DFT results

According to rev-vdW-DF2, SnMoTe4 in P2/m has a volume of the unit cell of 172.3 Å³, a number of atoms in the cell of 6 and a volume per atom of 28.72 Å³.